Calculated properties

In0.25Al0.75N/Al0.3125Ga0.6875N heterojunction on a (10−10) GaN substrate by HSE06 + spin-orbit coupling -> computed band gap of In0.25Al0.75N 3.597 eV, computed band gap of Al0.3125Ga0.6875N 3.695 eV